## YMnCoC2 in I-4m2
r2SCAN meta-GGA results
colour CIELAB (L*): 76
colour CIELAB (a*): -2
colour CIELAB (b*): 8
colour CIELAB (C*): 9

## Ag3Sc3ZrS8 in R-3m
r²SCAN + spin-orbit coupling results
undoped Seebeck coefficient (900 K): 273 μV/K

## MgNi2Ga in P63/mmc
PET-OMat-S (machine-learned potential) results
lowest optical phonon at the zone centre (negative if imaginary): 86.67 cm⁻¹

## CsLiHgTe2 in I-4m2, #119, Te self-interstitial
HSE06 hybrid DFT results
transition level above valence band (+2/+1): 0.25 eV
transition level below conduction band (+2/+1): 1.25 eV
transition level above valence band (+1/0): 0.27 eV
transition level below conduction band (+1/0): 1.23 eV

## LaPd2Zn in R-3m, #166
r2SCAN meta-GGA results
plasma frequency: 4.62 eV
rms Fermi velocity: 6.02 ×10⁵ m/s
resistivity times mean free path: 14.6 ×10⁻¹⁶ Ω m²
lowest plasma frequency: 3.45 eV
highest plasma frequency: 5.11 eV
resistivity times mean free path along best axis: 12.4 ×10⁻¹⁶ Ω m²

## Ba4GaSbO8 in Cmmm
r2SCAN meta-GGA results
quadrupole coupling size (Sb): 54.1 MHz
highest NQR line (Sb): 16.2 MHz

## Ca3AlN3 in P21/c, interstitial N
HSE06 hybrid DFT results
remark: further charges may be stable
transition level above valence band (-1/-3): 3.00 eV
transition level below conduction band (-1/-3): 0.64 eV

## AgHgSI in Pmma, #51
r²SCAN+rVV10 results
computed least direct gap slope with log volume: -2.62 eV
hydrostatic bulk modulus: 27.6 GPa

## ordered CdSe0.25S0.75 in R3m, #160
r²SCAN+rVV10 results
energy above hull: 7 meV/atom
cohesive energy: 2.92 eV/atom
density: 5.02 g/cm³

## Cs2GaH3P4O14 in P21/c, #14
r2SCAN meta-GGA results
electron effective mass: 0.51 electron masses

## KLaSe2 in R-3m, #166
r2SCAN meta-GGA results
lowest optical phonon at the zone centre (negative if imaginary): 92.96 cm⁻¹

## Cd4BeS5 in I-4, F on S's site, site 8g at 0.08 0.82 0.79, in the growth that favours it most
r²SCAN with HSE06 band edges results
remark: further charges may be stable
formation energy with Fermi level in mid gap: 1.21 eV

## ferric titanate in C2/c, #15, temp. 600 K
r²SCAN+U results
frequency below which heat is carried in 100 nm grains (50%): 90 cm-1
frequency below which heat is carried in 100 nm grains (90%): 316 cm-1

## WMo2 in Fmmm
r2SCAN meta-GGA results
volume: 15.7 Å³ per atom

## Sr(SH)I in P63mc, #186
r²SCAN+rVV10 shifted to the HSE06 gap results
refractive index at long wavelengths: 1.87
electronic permittivity: 3.50
refractive index at 589 nm: 1.92
birefringence at long wavelengths: 0.006
birefringence at 589 nm: 0.010
Abbe number: 27

## ramsdellite titanium dioxide, uniaxially strained by +3% along [010], zero transverse strain
r2SCAN meta-GGA results
electron effective mass: 2.70 electron masses
experiment: unstrained TiO2 (anatase, I41/amd): electron mass = 1 m_e (approximate)